F-43m CuCl(110) on Pmc21 AlGaN2(100) [wurtzite (11-20)], fit 2 / r²SCAN+rVV10 / work of separation 1.09 J/m² / shortest distance across 1.85 Å / interface dipole -0.00964 eV
Ta2VSe6 (space group C2/m) / r²SCAN+rVV10 / mean Bader basin volume (Ta) 13.2 Å³ / mean Bader basin volume (V) 10.6 Å³ / mean Bader basin volume (Se) 28.2 Å³
SrCrO₄ (space group I4₁/a, #88), (001) surface, 6.1 Å thick / r²SCAN+rVV10 / surface ionization energy 7.27 eV
In₂MnZnF₆ (space group Fm3̄m, #225), (110)-plane biaxial strain: +1% / PBEsol+DMFT / largest lasting moment of a d shell in the paramagnet 4.914 μB / largest instantaneous moment of a d shell 4.923 μB
V₂W₂Cr (space group C2/m, #12) / r2SCAN / interband ε2 (0.5 eV) 131 / interband ε2 (0.75 eV) 54 / interband ε2 (1 eV) 40 / interband ε2 (1.25 eV) 36 / interband ε2 (1.5 eV) 31 / interband ε2 (2 eV) 28
La3Au8Al3 (space group C2/m) / anisotropic Eliashberg theory in r²SCAN / superconducting temperature by anisotropic Eliashberg theory in r2SCAN 0.7 K
Rb₂Mn₃O₄ (space group C2/c, #15), (201̄) surface, outermost layer O, subsurface MnO / r²SCAN+U / moment within spheres of topmost atoms (Mn) 3.79 μB
TaRh4In3 (space group P4/mmm) / r2SCAN / plasma frequency 4.54 eV / rms Fermi velocity 4.97 ×10⁵ m/s / resistivity times mean free path 13.9 ×10⁻¹⁶ Ω m² / lowest plasma frequency 4.10 eV / highest plasma frequency 5.32 eV / resistivity times mean free path along best axis 12.4 ×10⁻¹⁶ Ω m²
ScAuZnGa (space group F4̄3m, #216) / r2SCAN / states at Fermi level with spin-orbit coupling 0.28 per eV per atom
Os (space group P63/mmc), (10-10) surface, ending in Os over Os / r2SCAN / outer atoms move out from slab middle (Os) -0.12 Å
In₄GaTe₅ (space group Immm, #71) / HSE12s (remark: doubtful) / density of states within about 0.2 eV of the Fermi level 0.405 states/eV per atom
Sc2SeP (space group P63/mmc) / MACE-MPA-0 (machine-learned potential) / lowest optical phonon at the zone centre (negative if imaginary) 93.30 cm⁻¹
Ca6FeN5 (space group P63/mcm), (10-12) surface, ending in Ca over N, Ca, N, Ca and Fe, from the bulk band edges / r2SCAN / surface electron affinity 1.52 eV
amorphous gallium aluminum tin oxide (Ga₀.₅₆Al₀.₃₆Sn₀.₀₈O₁.₅₄) / r²SCAN+rVV10 (remark: a learned potential made the glass) / density 4.709 g/cm³ / Young's modulus 138.009 GPa / mean coordination of the cations 4.740 / mean bond length 1.884 Å / formation energy -2.408 eV/atom
Sc₄Ru₂GaSn (space group R3̄m, #166) / r2SCAN / quadrupole coupling size (Ga) 0.491 MHz / highest NQR line (Ga) 0.246 MHz / field gradient Vzz (Sn) 0.57 ×10²¹ V/m² / field gradient's asymmetry (Sn) 0.00
Al (111)/RbHoO₂ (101̄4) interface / r²SCAN+rVV10 with HSE06 band edges (remark: this method failed a lab check: a barrier's change between two metals on one substrate; 4f levels left out) / electron barrier 1.36 eV / hole barrier 3.70 eV